Calculated properties

Within HSE06, K2CrH5 (P4/mmm, No. 123) is found to have a magnetic moment of 0.00 μB/formula unit.
Within r2SCAN, Mg3TcN4 (Pmn2_1, No. 31) is found to have a magnetic moment of 1.00 μB/formula unit.
CeRhPbH2 (P6_3/mmc, No. 194) was studied in r2SCAN, where its magnetic moment equals 1.15 μB/formula unit.
CaAg(CO3)2 (C2/c) was studied in r2SCAN, where its magnetic moment equals 0.00 μB/formula unit.
Within r2SCAN, NiBe2Zn (Fm-3m, No. 225) is found to have a magnetic moment of 0.00 μB/formula unit.
Within r2SCAN+rVV10, Cs4HgAs2 (R-3m, No. 166) is found to have a magnetic moment of 0.00 μB/formula unit.
Ni2SbP (P-6m2, No. 187) was studied in r2SCAN+rVV10, where its magnetic moment equals 0.00 μB/formula unit.
Al3VO6 (P-1, No. 2) was studied in r2SCAN+U, where its magnetic moment equals 0.00 μB/formula unit.
V4Mo3Ni (P4/mmm, No. 123) was studied in LDA, where its magnetic moment equals 0.00 μB/formula unit.
Within PBEsol, AgRh3Ni4Pt (Cm, No. 8) (remark: another spin order may be lower) is found to have a magnetic moment of 4.45 μB/formula unit.
Mn3B7O13F (R3c, No. 161) was studied in r2SCAN+U, where its magnetic moment equals 0.00 μB/formula unit.
Within rSCAN, CrRh2In (I4/mmm) is found to have a magnetic moment of 0.00 μB/formula unit.